Compound & Space group & Theory & Result & expt. \\
\hline
cubic perovskite TiPbO3 & - & r2SCAN meta-GGA & elastic modulus c11 320 GPa; elastic modulus c12 129 GPa; elastic modulus c44 109 GPa & C11 234 GPa (cubic paraelectric, 783 K), C44 62 GPa (cubic paraelectric, 783 K) \\
tetragonal Ga3Pt4TaCa2 & No. 115 & r2SCAN meta-GGA & elastic modulus c11 146 GPa; elastic modulus c12 105 GPa; elastic modulus c13 116 GPa; elastic modulus c33 195 GPa; elastic modulus c44 46.4 GPa; elastic modulus c66 56.5 GPa & - \\
monoclinic Mo2V7 & No. 12 & r2SCAN meta-GGA & elastic modulus c46 -4.1 GPa & - \\
C11H9N5S & P-1 & r²SCAN+rVV10 & elastic modulus c44 25.7 GPa; elastic modulus c55 2.3 GPa; elastic modulus c66 2.3 GPa; elastic modulus c14 0.9 GPa; elastic modulus c15 -1.3 GPa; elastic modulus c16 0.5 GPa & - \\
triclinic Al2MgTeSe3 & No. 1 & r²SCAN+rVV10 & elastic modulus c44 31.1 GPa; elastic modulus c55 31.5 GPa; elastic modulus c66 25.5 GPa; elastic modulus c14 1.2 GPa; elastic modulus c15 -3.4 GPa; elastic modulus c16 3.2 GPa & - \\
orthorhombic Ti2La3O7 & No. 69 & r²SCAN+U & elastic modulus c11 280 GPa; elastic modulus c12 129 GPa; elastic modulus c13 95.8 GPa; elastic modulus c22 246 GPa; elastic modulus c23 109 GPa; elastic modulus c33 310 GPa & - \\
rhombohedral In2ZnS4 & No. 160 & r²SCAN+rVV10 and r²SCAN & elastic modulus c11 110 GPa; elastic modulus c12 48.6 GPa; elastic modulus c13 28.7 GPa; elastic modulus c33 64.5 GPa; elastic modulus c44 12.5 GPa; elastic modulus c14 -3.6 GPa & - \\
monoclinic Al3Ga7 & No. 12 & r2SCAN meta-GGA & elastic modulus c44 16.4 GPa; elastic modulus c55 12.3 GPa; elastic modulus c66 7.1 GPa; elastic modulus c15 5.1 GPa; elastic modulus c25 -3.3 GPa; elastic modulus c35 6.6 GPa & - \\
trigonal SnCoZnF6 & No. 149 & r²SCAN+U & elastic modulus c11 119 GPa; elastic modulus c12 73.3 GPa; elastic modulus c13 64.1 GPa; elastic modulus c33 78.1 GPa; elastic modulus c44 31.2 GPa; elastic modulus c15 9.9 GPa & - \\
orthorhombic HfSr2S4 & No. 55 & r²SCAN+rVV10 & elastic modulus c11 105 GPa; elastic modulus c12 46.5 GPa; elastic modulus c13 36.1 GPa; elastic modulus c22 79.4 GPa; elastic modulus c23 41.6 GPa; elastic modulus c33 115 GPa & - \\
tetragonal Ga3Ir4La2Sb & No. 115 & r2SCAN meta-GGA & elastic modulus c11 195 GPa; elastic modulus c12 113 GPa; elastic modulus c13 118 GPa; elastic modulus c33 212 GPa; elastic modulus c44 36.1 GPa; elastic modulus c66 34.3 GPa & - \\
tetragonal Ni2MgSc2 & No. 127 & r2SCAN meta-GGA & elastic modulus c11 110 GPa; elastic modulus c12 88.6 GPa; elastic modulus c13 75.3 GPa; elastic modulus c33 114 GPa; elastic modulus c44 37.1 GPa; elastic modulus c66 35.5 GPa & - \\